Simulation summary

1. PtCo3H (Pm-3m, #221): GGA-PBEsol volume of the conventional unit cell (Z = 1) 48.30 Å³
2. PtLaGe (Amm2, #38): r²SCAN unit-cell volume (Z = 6) 416.0 Å³
3. Sn6FeSc2 (Cmmm, #65): r²SCAN unit cell volume (Z = 2) 413.3 Å³, volume per atom 22.96 Å³
4. ordered Ba0.5Sr0.5La (P4mm, #99): r²SCAN cell volume 192.1 Å³, number of atoms in the cell 4, volume per atom 48.03 Å³
5. GaAl2P2As (P3m1, #156): GFN1-xTB (tight binding) conventional cell volume (Z = 1) 131.6 Å³
6. Th4As3PTe4 (I-42m, #121): r2SCAN+SOC cell volume 657.5 Å³, number of formula units Z 2
7. Co4Se4BrCl3 (P1, #1): r2SCAN+rVV10 volume of the unit cell 232.3 Å³, number of formula units Z 1
8. ZnCuNi (Imm2, #44): r²SCAN unit-cell volume 69.48 Å³, number of atoms in the cell 6, volume per atom 11.58 Å³